First-principles data

[DFT (r2SCAN)] intermetallic Nb₅W₂ in I4/mmm, no. 139: unscreened plasma energy of free electrons = 7.49 eV, least unscreened plasma energy over polarisations = 6.36 eV, plasmonic quality −ε1/ε2 at 633 nm = 0.15, sunlight absorbed by an opaque piece = 32 %, daylight through a 10 nm film = 18 %, mean interband ε2 from 800 to 2500 nm = 28
[DFT (r2SCAN)] sodium strontium osmium oxide NaSr₃OsO₆ in R3̄c, no. 167: mean Bader charge (Na) = 0.86 e, mean Bader charge (Sr) = 1.59 e, mean Bader charge (Os) = 2.21 e, mean Bader charge (O) = -1.31 e
[DFT (r2SCAN)] intermetallic Mg₃Al in I4/mmm, no. 139: formation energy = 0.02 eV/atom
[r²SCAN+rVV10] Fr₂PdPo₂ in Immm, no. 71: nearest neighbours (Pd–Po) = 2.76 Å, nearest neighbours (Fr–Po) = 3.93 Å
[DFT (r2SCAN)] intermetallic Ba₃Ca in P4/mmm, no. 123, constrained to the Ba₃Sr lattice: mean distance to the nearest neighbour = 4.282 Å, mean distance from the Ca site to its 8 nearest neighbours = 4.226 Å
[r²SCAN+U] ZnNiScO4 in C2/c, at 600 K: lattice thermal conductivity = 7.2 W/(m K), isotopically pure lattice thermal conductivity = 7.2 W/(m K), lattice thermal conductivity in 100 nm grains = 4.6 W/(m K), lattice thermal diffusivity = 2.0 mm²/s, isochoric heat capacity = 3.55 MJ/(m³ K), heat capacity weighted anharmonic linewidth percent of frequency = 3.5
[r²SCAN+rVV10] MgBe₃Po₂Te₂ in P4̄m2, no. 115: volume = 26.2 Å³/atom
[DFT (r2SCAN)] In₂Al₃GaAs₄P₂ in Cm, no. 8, under 1 GPa pressure: lowest optical phonon at the zone centre (negative if imaginary) = 40.84 cm⁻¹
[r²SCAN+rVV10] Y5AgTe4 in I4/m: interband ε2 (3 eV) = 6.0, interband ε2 (5 eV) = 8.2
[DFT (r2SCAN)] intermetallic Sc₄CoAg in F4̄3m, no. 216: volume = 19.8 Å³/atom
[r²SCAN+rVV10] calcium indium arsenide CaIn₂As₂ in P6₃/mmc, no. 194: computed least direct gap = 0.39 eV
[hybrid DFT (HSE06)] antiperovskite FeCo₃N, uniaxially strained by +2.4% along [110], zero transverse strain: computed band gap = 0.00 eV
[DFT-PBEsol] inverse perovskite Sc₃InN: magnetic moment = 0.00 μB/atom
[DFT-PBEsol] copper silver antimonide Cu₂AgSb in P4/mmm, no. 123 (remark: without LO-TO splitting): highest zone-center phonon = 169 cm-1
[r²SCAN+U+rVV10 shifted to the HSE06 gap] Fe2ZrI8 in C2/m: refractive index at 589 nm (along b) = 2.29, refractive index at 589 nm (at 16° from a) = 2.52, refractive index at 589 nm (at 60° from c) = 2.57
[r²SCAN+rVV10] thallium silver sulfide Tl₃AgS₂ in C2/m, no. 12: energy above hull = 38 meV/atom, cohesive energy = 3.04 eV/atom, density = 7.96 g/cm³, formation energy with spin-orbit coupling = -0.256 eV/atom